First-principles data

| formula | space group | method | result |
|---|---|---|---|
| 9R-ZnS | R3m | Stillinger-Weber (force field) | conventional cell volume (hexagonal axes) 355.5 Å³; number of formula units Z 9 |
| Zn2GeO4 | R-3 | PBE | conventional cell volume (hexagonal axes, 126 atoms) 1748 Å³ |